When B1 ZrC is calculated with PBE, the cell volume V (8 atoms) is 104.7 Å³.
We ran PBEsol on CdCoAl4O8 (F-43m) and found that its cell volume V (56 atoms) is 559.8 Å³.
We ran r2SCAN on Pd5Pt2In2 (C2/m) and found that its cell volume V (Z = 2) is 288.2 Å³ and its volume per atom is 16.01 Å³.
We ran r2SCAN on Rh4CuZnGa2 (I4mm) and found that its cell volume V (32 atoms) is 424.5 Å³.
We ran r2SCAN on K3CdAsTe (Pmc21) and found that its cell volume V is 412.4 Å³ and its number of atoms in the cell is 12.
When alpha-Ta is calculated with LDA, the cell volume V (2 atoms) is 34.40 Å³.
When LaFeCo2 (C2/m) is calculated with PBEsol (remark: doubtful: it relaxed to a cell whose proportions differ from the given one's by over 8%), the cell volume V (8 atoms) is 135.4 Å³ and the volume per atom is 16.92 Å³.
When Ba2NdBiO6 (P21/c) is calculated with r2SCAN, the cell volume V (20 atoms) is 334.2 Å³.
We ran HSE06 on BaLu2Se3 (P-3m1) and found that its cell volume V is 155.5 Å³ and its number of formula units Z is 1.
We ran PBEsol on Ge2SiN4 (Cc) and found that its cell volume V is 299.7 Å³ and its number of atoms in the cell is 28.
We ran HSE06 on BaSr2MgBi2O (I4mm) and found that its cell volume V (14 atoms) is 452.8 Å³.
We ran PBEsol on Ni3Ga (Pm-3m) and found that its cell volume V is 43.95 Å³, its number of formula units Z is 1 and its volume per atom is 10.99 Å³.
We ran PBEsol on SiO2 (R32) and found that its cell volume V (hexagonal axes, Z = 9) is 435.8 Å³.
We ran PBEsol on TaTi3Si3Ge (Pm) and found that its cell volume V is 118.9 Å³ and its number of atoms in the cell is 8.
We ran PBEsol on NaLiSe2 (P-6m2) and found that its cell volume V is 350.9 Å³ and its number of formula units Z is 4.
We ran PBEsol on TiMnPt2 (I4/mmm) and found that its cell volume V (Z = 2) is 114.9 Å³ and its volume per atom is 14.36 Å³.
We ran PBEsol on Al7P4Sb3 (R3m) and found that its cell volume V (hexagonal axes) is 1008 Å³ and its number of atoms in the cell is 42.
When MgHgZn4Te6 (P3m1) is calculated with PBEsol, the cell volume V is 357.1 Å³ and the number of formula units Z is 1.
We ran vdW-DF3-opt2 on BaSbP2 (C2/m) and found that its cell volume V is 436.6 Å³, its number of atoms in the cell is 16 and its volume per atom is 27.29 Å³.
We ran r2SCAN+SOC on Ta2Pb (I4/mmm) and found that its cell volume V (Z = 2) is 118.1 Å³ and its volume per atom is 19.68 Å³.
When SrCuCoF6 (C2) is calculated with r2SCAN+U, the cell volume V (18 atoms) is 256.3 Å³.
We ran LDA on SnReS4 (P-6m2) and found that its cell volume V is 113.2 Å³, its number of formula units Z is 1 and its volume per atom is 18.87 Å³.
When Pb3InTe4 (Pm-3m) is calculated with r2SCAN+rVV10, the cell volume V is 266.2 Å³ and the number of atoms in the cell is 8.
When MgInCu (P4/nmm) is calculated with r2SCAN+SOC, the cell volume V is 113.1 Å³ and the number of formula units Z is 2.